[r2SCAN meta-GGA] Nb13In2 in P-1: energy above the convex hull = 21 meV atom⁻¹, E_coh = 5.92 eV per atom, electronic DOS g(E_F) = 0.94 per eV per atom, unrenormalized Sommerfeld coefficient γ_0 = 33.1 mJ/(mol K²), calculated density = 8.63 g/cm^3
[r2SCAN meta-GGA] Ba4SrGa5Sn in P-6m2: energy above the convex hull = 12 meV atom⁻¹, E_coh = 3.10 eV per atom, electronic DOS g(E_F) = 0.29 per eV per atom, unrenormalized Sommerfeld coefficient γ_0 = 7.6 mJ/(mol K²), calculated density = 5.49 g/cm^3, ΔH_f (incl. SOC) = -0.609 eV per atom
[r2SCAN meta-GGA] CoNi3Si2 in Ibam: energy above the convex hull = 105 meV atom⁻¹, E_coh = 5.04 eV per atom, electronic DOS g(E_F) = 0.49 per eV per atom, unrenormalized Sommerfeld coefficient γ_0 = 6.90 mJ/(mol K²), calculated density = 7.17 g/cm^3
[r2SCAN meta-GGA] ZrPt6Ga in P4/mmm: energy above the convex hull = 0.0 meV atom⁻¹, E_coh = 6.13 eV per atom, electronic DOS g(E_F) = 0.50 per eV per atom, unrenormalized Sommerfeld coefficient γ_0 = 9.44 mJ/(mol K²), calculated density = 17.7 g/cm^3, ΔH_f (incl. SOC) = -0.773 eV per atom
[r2SCAN+rVV10] CuSnGeTe3 in P21/m: energy above the convex hull = 79 meV atom⁻¹, E_coh = 3.28 eV per atom, electronic DOS g(E_F) = 0.47 per eV per atom, unrenormalized Sommerfeld coefficient γ_0 = 6.72 mJ/(mol K²), calculated density = 6.51 g/cm^3, ΔH_f (incl. SOC) = -0.078 eV per atom
[r2SCAN meta-GGA] ZrTiCuAu in P4mm: energy above the convex hull = 66 meV atom⁻¹, E_coh = 4.75 eV per atom, electronic DOS g(E_F) = 0.60 per eV per atom, unrenormalized Sommerfeld coefficient γ_0 = 5.64 mJ/(mol K²), calculated density = 9.72 g/cm^3, ΔH_f (incl. SOC) = -0.340 eV per atom
[PET-OMAD-S (machine-learned potential)] WC-type niobium mononitride (NbN) in P-6m2: S(298.15 K) = 30.90 J/(mol K); vs experiment: NbN (phase not stated): standard entropy = 34.52 J/(mol K) (298 K)
[PBEsol+DMFT] Ir3Pd in Pmmn, in the unit cell of Co3Pd: Sommerfeld coefficient = 11.376 mJ/(mol K²)
[PBEsol+DMFT] Mg2CoSn in P63/mmc: Sommerfeld coefficient = 7.388 mJ/(mol K²)
[PBEsol+DMFT] (100)-oriented Co3Ni surface in I4/mmm, film 5.2 angstroms in thickness: Sommerfeld coefficient = 150.12 mJ/(mol K²)
[PBEsol+DMFT] Co5Ni7 in Cmmm: Sommerfeld coefficient = 240.2 mJ/(mol K²)
[r2SCAN meta-GGA] CaLa6Sc in P4/mmm: energy above the convex hull = 35 meV atom⁻¹, E_coh = 3.68 eV per atom, electronic DOS g(E_F) = 0.81 per eV per atom, unrenormalized Sommerfeld coefficient γ_0 = 15.36 mJ/(mol K²), calculated density = 5.09 g/cm^3
[r2SCAN, harmonic] Nb2CH in P3m1: upper edge divided by lower edge of the lowest-frequency gap in the r2SCAN phonon spectrum (set to 1 without a gap) = 2.17, r2SCAN zero-point vibrational energy = 104.9 meV atom⁻¹, r2SCAN vibrational entropy at 298 K = 62.4 J/(mol K)
[r2SCAN+rVV10] ordered Mg0.5Cd0.5Te in Pm: C_V at 50 K = 22.8 J/(mol K), C_V at 100 K = 36.8 J/(mol K), C_V at 200 K = 45.6 J/(mol K), C_V at 298 K = 47.8 J/(mol K), C_V at 600 K = 49.4 J/(mol K), C_V at 1000 K = 49.6 J/(mol K)
[r2SCAN meta-GGA] FePt2 in I4/mmm: energy above the convex hull = 4 meV atom⁻¹, E_coh = 5.65 eV per atom, electronic DOS g(E_F) = 0.57 per eV per atom, unrenormalized Sommerfeld coefficient γ_0 = 4.05 mJ/(mol K²), calculated density = 17.18 g/cm^3, ΔH_f (incl. SOC) = -0.286 eV per atom
[r2SCAN, harmonic] BaPd5Sb4 in I-4, element: Ba: upper edge divided by lower edge of the lowest-frequency gap in the r2SCAN phonon spectrum (set to 1 without a gap) = 1, r2SCAN zero-point vibrational energy = 22.1 meV atom⁻¹, r2SCAN vibrational entropy at 298 K = 432 J/(mol K), Ba phonon band center from r2SCAN = 57 cm⁻¹, Ba-sublattice mean force constant at the r2SCAN level = 28 N/m, square root of the one-axis MSD of barium atoms at 0 K calculated with the r²SCAN functional = 0.0487 Å
[PBEsol+DMFT] Ti2IrRhCo2Al2 in P-4m2: Sommerfeld coefficient = 38.192 mJ/(mol K²)
[r2SCAN+rVV10] AgGe2Te3 in Immm: energy above the convex hull = 24 meV atom⁻¹, E_coh = 3.18 eV per atom, electronic DOS g(E_F) = 0.41 per eV per atom, unrenormalized Sommerfeld coefficient γ_0 = 5.82 mJ/(mol K²), calculated density = 6.99 g/cm^3, ΔH_f (incl. SOC) = -0.038 eV per atom
[PBEsol+DMFT] Sc2Ti2Ir3 in R-3m, under uniaxial strain of +1.5% in the [1-100] direction: Sommerfeld coefficient = 8.778 mJ/(mol K²)
[r2SCAN meta-GGA] ordered In0.5Ga1.5Sn in Cmcm: energy above the convex hull = 105 meV atom⁻¹, E_coh = 2.80 eV per atom, electronic DOS g(E_F) = 0.42 per eV per atom, unrenormalized Sommerfeld coefficient γ_0 = 2.94 mJ/(mol K²), calculated density = 6.53 g/cm^3, ΔH_f (incl. SOC) = 0.107 eV per atom
[r2SCAN+U] ScGeMoO6 in P42nm: C_V at 50 K = 13.5 J/(mol K), C_V at 100 K = 52.2 J/(mol K), C_V at 200 K = 123.3 J/(mol K), C_V at 298 K = 163.8 J/(mol K), C_V at 600 K = 205.2 J/(mol K), C_V at 1000 K = 216.9 J/(mol K)
[a learned potential, harmonic, at constant volume, without any electrons' part, on a structure that the potential relaxed and DFT didn't] LiBC4N4 (LiTCB) in P-43m: harmonic heat capacity at 298 K by a learned potential = 161 J/(mol K)
[r2SCAN+U] PrMn7O12 in C2/m: energy above the convex hull = 12 meV atom⁻¹, electronic DOS g(E_F) = 0.14 per eV per atom, unrenormalized Sommerfeld coefficient γ_0 = 6.6 mJ/(mol K²), calculated density = 5.70 g/cm^3, net magnetic moment excluding 4f moments = 28.00 μB per formula unit
[r2SCAN meta-GGA] Ca6Cu2Sn7 in C2/m: vibrational entropy at 50 K = 81 J/(mol K), vibrational entropy at 100 K = 236 J/(mol K), vibrational entropy at 200 K = 459 J/(mol K), vibrational entropy at 298 K = 600 J/(mol K), vibrational entropy at 600 K = 858 J/(mol K), vibrational entropy at 1000 K = 1047 J/(mol K)
[r2SCAN meta-GGA] Er2Cu(SO4)2(TeO3)2 in P-1: vibrational entropy at 50 K = 36 J/(mol K), vibrational entropy at 100 K = 122 J/(mol K), vibrational entropy at 200 K = 286 J/(mol K), vibrational entropy at 298 K = 418 J/(mol K), vibrational entropy at 600 K = 714 J/(mol K), vibrational entropy at 1000 K = 962 J/(mol K)
[PET-MAD, harmonic, at constant volume, on a structure that the potential relaxed and DFT didn't] Au2RuO6 in P-4n2: harmonic heat capacity at 298 K by a learned potential = 169.2 J/(mol K)
[r2SCAN meta-GGA] Ca2Ir3CuSn4 in P-4m2: energy above the convex hull = 87 meV atom⁻¹, E_coh = 4.68 eV per atom, electronic DOS g(E_F) = 0.56 per eV per atom, unrenormalized Sommerfeld coefficient γ_0 = 13.1 mJ/(mol K²), calculated density = 9.23 g/cm^3, ΔH_f (incl. SOC) = -0.417 eV per atom
[r2SCAN meta-GGA] NiRu5 in Amm2: energy above the convex hull = 62 meV atom⁻¹, E_coh = 5.96 eV per atom, electronic DOS g(E_F) = 0.85 per eV per atom, unrenormalized Sommerfeld coefficient γ_0 = 12.06 mJ/(mol K²), calculated density = 11.95 g/cm^3
[r2SCAN meta-GGA] Mg2Zn16Ga in R3m: energy above the convex hull = 43 meV atom⁻¹, E_coh = 1.58 eV per atom, electronic DOS g(E_F) = 0.26 per eV per atom, unrenormalized Sommerfeld coefficient γ_0 = 11.8 mJ/(mol K²), calculated density = 6.62 g/cm^3
[r2SCAN meta-GGA] ScZrPdAu in F-43m: energy above the convex hull = 79 meV atom⁻¹, E_coh = 5.00 eV per atom, electronic DOS g(E_F) = 0.88 per eV per atom, unrenormalized Sommerfeld coefficient γ_0 = 8.36 mJ/(mol K²), calculated density = 9.60 g/cm^3, ΔH_f (incl. SOC) = -0.714 eV per atom
[r2SCAN, harmonic, at constant volume] Li2RhGa in F-43m: harmonic vibrational heat capacity at 298 K calculated with r2SCAN = 86.0 J/(mol K)
[r2SCAN meta-GGA] AlTa2O6 in P42/mnm: C_V at 50 K = 18.9 J/(mol K), C_V at 100 K = 55.8 J/(mol K), C_V at 200 K = 123.3 J/(mol K), C_V at 298 K = 162.9 J/(mol K), C_V at 600 K = 205.2 J/(mol K), C_V at 1000 K = 216.9 J/(mol K)